Simulation summary

BEEF-vdW gives Heusler Pd2TiSn [Fm-3m] a volume of the conventional unit cell of 274.7 Å³ and a number of formula units Z of 4. revTPSS predicts that α-NaVO3 [C2/c] has a volume of the conventional unit cell (40 atoms) of 580.0 Å³ and a volume per atom of 14.50 Å³.